{"formula": "calcium tungstate (001) (I4_1/a)/GeAsSe(001) (Pnna) stack", "xc": "r2SCAN+rVV10 with HSE06 band edges", "band offset VBM(CaWO4) − VBM(GeAsSe) [eV]": -2.27, "band offset CBM(CaWO4) − CBM(GeAsSe) [eV]": 1.04}
{"formula": "zirconium(IV) nitride (100) (Pnma)/silver thioarsenate (110) (Pmn2_1) stack", "xc": "r2SCAN+rVV10 with HSE06 band edges", "band offset VBM(Zr3N4) − VBM(Ag3AsS4) [eV]": -0.35, "band offset CBM(Zr3N4) − CBM(Ag3AsS4) [eV]": 0.02}
{"formula": "zinc telluride (100) (F-43m)/copper(I) iodide (100) (F-43m) stack, coincidence cell 2", "xc": "HSE06", "remark": "not checked against measurements", "band offset VBM(ZnTe) − VBM(CuI) [eV]": -0.47, "band offset CBM(ZnTe) − CBM(CuI) [eV]": -0.97}
{"formula": "gallium antimonide (110) (F-43m)/InGaSb2(100) (P-4m2) [zincblende (110)] stack, coincidence cell 3", "xc": "r2SCAN+rVV10 with HSE06 band edges", "remark": "this method missed its lab check", "band offset VBM(GaSb) − VBM(InGaSb2) [eV]": -0.07, "band offset CBM(GaSb) − CBM(InGaSb2) [eV]": 0.44}
{"formula": "Cm InGa3N4(010) [wurtzite (11-20)] on I-42d ZnGeP2(100)", "xc": "r2SCAN+rVV10 with HSE06 band edges", "band offset VBM(InGa3N4) − VBM(ZnGeP2) [eV]": -1.00, "band offset CBM(InGa3N4) − CBM(ZnGeP2) [eV]": -0.68}
{"formula": "SiGe(110) (F-43m)/protactinium oxytribromide (001) (C2/m) stack", "xc": "r2SCAN+rVV10 with HSE06 band edges", "band offset VBM(SiGe) − VBM(PaOBr3) [eV]": 1.97, "band offset CBM(SiGe) − CBM(PaOBr3) [eV]": 0.17}
{"formula": "argon(110) (Fm-3m)/barium zinc fluoride (010) (Cmc2_1) stack", "xc": "r2SCAN+rVV10 with HSE06 band edges", "band offset VBM(Ar) − VBM(BaZnF4) [eV]": -1.87, "band offset CBM(Ar) − CBM(BaZnF4) [eV]": 1.37}
{"formula": "cadmium tin phosphide (101) (I-42d)/molybdenum diselenide (0001) (P6_3/mmc) stack", "xc": "r2SCAN+rVV10 with HSE06 band edges", "band offset VBM(CdSnP2) − VBM(MoSe2) [eV]": 0.446, "band offset CBM(CdSnP2) − CBM(MoSe2) [eV]": 0.243}
{"formula": "aluminum arsenide (110) (F-43m)/AlInP2(112) (P-4m2) [zincblende (110)] stack", "xc": "r2SCAN+rVV10 with HSE06 band edges", "remark": "not checked against measurements", "band offset VBM(AlAs) − VBM(AlInP2) [eV]": 0.14, "band offset CBM(AlAs) − CBM(AlInP2) [eV]": -0.06}
{"formula": "InGaSb2(001) (P-4m2) [zincblende (100)]/cadmium tin arsenide (100) (I-42d) stack, coincidence cell 3", "xc": "r2SCAN+rVV10 with dielectric-dependent hybrid r2SCAN band edges", "remark": "not checked against measurements", "band offset VBM(InGaSb2) − VBM(CdSnAs2) [eV]": 0.56, "band offset CBM(InGaSb2) − CBM(CdSnAs2) [eV]": 0.42}
{"formula": "R3c LiTaO3(11-20) on R3c BiAlO3(11-20)", "xc": "r2SCAN+rVV10 with HSE06 band edges", "band offset VBM(LiTaO3) − VBM(BiAlO3) [eV]": -0.824, "band offset CBM(LiTaO3) − CBM(BiAlO3) [eV]": 0.740}
{"formula": "P2/c LuTaO4(11-1) on P2/c InNbO4(11-1)", "xc": "r2SCAN+rVV10 with HSE06 band edges", "band offset VBM(LuTaO4) − VBM(InNbO4) [eV]": 0.13, "band offset CBM(LuTaO4) − CBM(InNbO4) [eV]": 0.97}
{"formula": "magnesium oxide (100) (Fm-3m)/germanium(110) (Fd-3m) stack, coincidence cell 4", "xc": "r2SCAN+rVV10 with HSE06 band edges", "band offset VBM(MgO) − VBM(Ge) [eV]": -1.83, "band offset CBM(MgO) − CBM(Ge) [eV]": 4.19, "expt.": "the interface of Ge with MgO: valence band offset = 3.68 eV (Ge's edge is the higher, MgO film on n-type Ge(001), XPS core-level), conduction band offset = 3.48 eV (MgO's edge is the higher, from measured valence offset and band gaps 7.83 and 0.67 eV, XPS core-level)"}
{"formula": "boron phosphide (110) (F-43m)/hafnium disulfide (0001) (P-3m1) stack", "xc": "r2SCAN+rVV10 with HSE06 band edges", "band offset VBM(BP) − VBM(HfS2) [eV]": 0.83, "band offset CBM(BP) − CBM(HfS2) [eV]": 0.94}
{"formula": "cadmium sulfide (111)A (F-43m)/tungsten disulfide (0001) (P6_3/mmc) stack", "xc": "r2SCAN+rVV10 with HSE06 band edges", "band offset VBM(CdS) − VBM(WS2) [eV]": -0.18, "band offset CBM(CdS) − CBM(WS2) [eV]": 0.43}
{"formula": "RbLaO2(0001) (R-3m)/silver chloride (100) (Fm-3m) stack, coincidence cell 4", "xc": "r2SCAN+rVV10 with HSE06 band edges", "band offset VBM(RbLaO2) − VBM(AgCl) [eV]": 1.54, "band offset CBM(RbLaO2) − CBM(AgCl) [eV]": 3.92}